Computed values

formula & symmetry & case & method & result \\
\hline
CuO6SrTe & P-31c & +0.8% biaxial strain in the (0001) plane & PBEsol+DMFT & electronic heat capacity coefficient γ 13.113 mJ/(mol K²) \\
CaCoGe3 & I4mm & - & DFT (r2SCAN) & energy above hull 31 meV/atom; cohesive energy 4.04 eV/atom; states at Fermi level 0.36 per eV per atom; unenhanced Sommerfeld coefficient 4.25 mJ/(mol K²); density 5.91 g/cm³ \\
Ba2Pd3Zn & Pmm2 & - & DFT (r2SCAN) & energy above hull 80 meV/atom; cohesive energy 3.52 eV/atom; states at Fermi level 0.40 per eV per atom; unenhanced Sommerfeld coefficient 5.70 mJ/(mol K²); density 6.96 g/cm³ \\
BaNb7O9 & P4/mmm & - & DFT (r2SCAN) & energy above hull 0.0 meV/atom; cohesive energy 6.79 eV/atom; states at Fermi level 0.21 per eV per atom; unenhanced Sommerfeld coefficient 8.3 mJ/(mol K²); density 7.04 g/cm³ \\
Ba5Pt2Zn5 & C2/m & - & DFT (r2SCAN) & energy above hull 59 meV/atom; cohesive energy 2.84 eV/atom; states at Fermi level 0.67 per eV per atom; unenhanced Sommerfeld coefficient 19.1 mJ/(mol K²); density 6.22 g/cm³; formation energy with spin-orbit coupling -0.420 eV/atom \\
PSbTi2 & P63/mmc & - & PBEsol+DMFT at 600 K with a fixed double counting & magnetic ions' share of the states at the poorer edge of the gap by DMFT, taken as 0 if there is no gap or a wide band sets it 0.00 %; electronic heat capacity coefficient by DMFT 3.84 mJ/(mol K²) \\
ordered Ge0.25Si0.75O2 & Cmmm & - & PET-OMAD-S (machine-learned potential) & lowest optical phonon at the zone centre (negative if imaginary) 185.1 cm⁻¹; mean linear thermal expansion coefficient at 300 K 4.568 10⁻⁶/K; mean Grüneisen parameter at 300 K 1.187; heat capacity at constant pressure at 300 K 45.27 J/(mol K); entropy at 298.15 K 29.094 J/(mol K) \\
CrNb2S4Se2 & Pm & - & r2SCAN+rVV10 & energy above hull 98 meV/atom; cohesive energy 4.88 eV/atom; states at Fermi level 0.26 per eV per atom; unenhanced Sommerfeld coefficient 5.49 mJ/(mol K²); density 4.83 g/cm³ \\
Si6V2W & C222 & - & PBEsol+DMFT & electronic heat capacity coefficient γ 12.609 mJ/(mol K²) \\
Ca3ZnON2 & P4/mmm & - & DFT (r2SCAN) & isochoric heat capacity (50 K) 19.6 J/(mol K); isochoric heat capacity (100 K) 66.5 J/(mol K); isochoric heat capacity (200 K) 122.5 J/(mol K); isochoric heat capacity (298 K) 145.6 J/(mol K); isochoric heat capacity (600 K) 165.9 J/(mol K); isochoric heat capacity (1000 K) 171.5 J/(mol K) \\
C2FY2 & C2/c & - & DFT (r2SCAN) & energy above hull 105 meV/atom; cohesive energy 6.35 eV/atom; states at Fermi level 0.24 per eV per atom; unenhanced Sommerfeld coefficient 2.85 mJ/(mol K²); density 4.59 g/cm³ \\
Ag2SnTeS2 & Cmc21 & - & r2SCAN+rVV10, harmonic, at constant volume & harmonic heat capacity at 298 K by r2SCAN 141.6 J/(mol K) \\
ordered Ba0.5Sr0.5B6 & Fm-3m & - & DFT (r2SCAN) & energy above hull 4 meV/atom; cohesive energy 6.09 eV/atom; states at Fermi level 0.009 per eV per atom; unenhanced Sommerfeld coefficient 0.14 mJ/(mol K²); density 3.89 g/cm³ \\
GaGeHf & Cmcm & - & DFT (r2SCAN) & energy above hull 19 meV/atom; cohesive energy 4.85 eV/atom; states at Fermi level 0.36 per eV per atom; unenhanced Sommerfeld coefficient 2.52 mJ/(mol K²); density 10.06 g/cm³; formation energy with spin-orbit coupling -0.490 eV/atom \\
EuFSbZn & P4/nmm & - & DFT (r2SCAN) & isochoric heat capacity (50 K) 40.8 J/(mol K); isochoric heat capacity (100 K) 72.0 J/(mol K); isochoric heat capacity (200 K) 90.8 J/(mol K); isochoric heat capacity (298 K) 95.6 J/(mol K); isochoric heat capacity (600 K) 98.8 J/(mol K); isochoric heat capacity (1000 K) 99.2 J/(mol K) \\
C15 Fe2Gd & - & - & DFT (r2SCAN) & cohesive energy 4.45 eV/atom; states at Fermi level 0.85 per eV per atom; unenhanced Sommerfeld coefficient 5.97 mJ/(mol K²); density 8.88 g/cm³ \\